Computed values

formula	symmetry	method	remark	result
RbZnSb	P213	r²SCAN	-	density 4.52 g/cm³; energy above competing phases 103 meV/atom; cohesive energy 2.00 eV/atom
Ba$_{4}$Sb$_{2}$O	I4mm	r²SCAN	-	magnetic moment 0.00 μB per atom
Be$_{2}$Al$_{4}$BC$_{3}$	R-3m	r²SCAN	-	magnetic moment 0.00 μB per atom
NiWMoO$_{7}$	R3	r2SCAN+U	the magnetic order is undecided	largest atomic moment 1.72 μB; magnetisation 0.13 T; lead of parallel spins over the best other order 0.0 meV per magnetic atom